Compound & Space group & Functional & Standard deviation of the hydrogen adsorption energy over the BEEF-vdW ensemble [eV] & σ(E_ads) of CO from the BEEF-vdW ensemble [eV] & BEEF-vdW ensemble uncertainty in the adsorption energy difference between H and CO [eV] \\
\hline
Fe₂CoAl(112) surface & Immm, #71 & the study of adsorption in BEEF-vdW (on RPBE's structures) & 0.07 & 0.13 & 0.10 \\